First-principles data

Calculations on ZnAgCd2 in Pm, no. 6 with HSE06 yield a unit cell volume of 75.66 Å³ and a number of atoms in the cell of 4.
With PBEsol, we obtain for lanthanum orthotantalate in P2/c, no. 13 a unit cell volume (12 atoms) of 162.7 Å³.
Calculations on BeCoZr in P63/mmc, no. 194 with r2SCAN+rVV10 yield a volume of the conventional unit cell of 81.60 Å³, a number of atoms in the cell of 6 and a volume per atom of 13.60 Å³.
With r2SCAN+rVV10, we obtain for InNi2Lu2 in Cmmm, no. 65 a unit cell volume of 187.5 Å³, a number of atoms in the cell of 10 and a volume per atom of 18.75 Å³.
Calculations on Sn4Se5Te3 in P3m1 with BEEF-vdW yield a volume of the conventional unit cell of 365.9 Å³ and a number of formula units Z of 1.
Calculations on NbTaV2C4 in Pmm2, no. 25 with r2SCAN yield a cell volume of 81.10 Å³, a number of atoms in the cell of 8 and a volume per atom of 10.14 Å³.
Calculations on Zn3Hg2CdSe6 in Cm, no. 8 with PBEsol yield a cell volume V of 610.7 Å³ and a number of formula units Z of 2.
Calculations on magnesium carbodiimide in R-3m, no. 166 with PBEsol yield a unit-cell volume (hexagonal axes, 12 atoms) of 129.9 Å³.
Calculations on Mo3Fe2Li2O12 in Pbcn, no. 60 with r2SCAN+U yield a conventional cell volume of 1148 Å³ and a number of atoms in the cell of 76.
Calculations on zinc metasilicate in C2/m, no. 12 with PET-OMat-S (machine-learned potential) yield a volume of the unit cell of 196.6 Å³, a number of formula units Z of 4 and a volume per atom of 9.830 Å³.
Calculations on Fe2Sb2O5C2F14 in P1, no. 1 with r2SCAN+U+rVV10 yield a unit cell volume (25 atoms) of 351.8 Å³.
Calculations on Cd3MgS4 in Amm2, no. 38 with PET-OMat-S (machine-learned potential) yield a volume of the unit cell of 405.8 Å³ and a number of atoms in the cell of 16.
With PBE, we obtain for NaYS2 in R-3m a volume of the conventional unit cell (hexagonal axes) of 274.7 Å³, a number of atoms in the cell of 12 and a volume per atom of 22.90 Å³.
With r2SCAN+rVV10, we obtain for Pu2CrTl3Se6 in C2/m, no. 12 a volume of the unit cell (Z = 2) of 662.2 Å³.
With PET-OMAD-S (machine-learned potential), we obtain for Ti4GeC3 in P-43m, no. 215 a cell volume V of 119.9 Å³ and a number of atoms in the cell of 8.
With r2SCAN, we obtain for Mg4STe3 in R3m, no. 160 a unit-cell volume (hexagonal axes) of 738.8 Å³ and a number of formula units Z of 3.